VGaCo2 (space group P4/mmm, tetragonal) | r²SCAN | lowest optical phonon at the zone centre (negative if imaginary) 154.4 cm⁻¹
I4/mcm Zr2Ni(101) on Pnma SrZnO2(101) | r2SCAN+rVV10 | shortest distance across 2.03 Å | interface dipole 2.08 eV
AlNSCl3 (space group P2_1/c, monoclinic) | r2SCAN+rVV10 | hole mass (at 15° from the normal to the ab plane) 5.2 m_e | hole mass (along b) 11 m_e | hole mass (at 15° from a) 14 m_e
NiMn2S4 (space group Fd-3m) | r²SCAN | electrons per atom (filled shells, Ni 3d) 8.6 | band centre from the Fermi level (filled shells, Ni 3d) -2.35 eV | electrons per atom (filled shells, Mn 3d) 5.3 | band centre from the Fermi level (filled shells, Mn 3d) -3.76 eV | electrons per atom (filled shells, S 3p) 4.7 | band centre from the Fermi level (filled shells, S 3p) -4.12 eV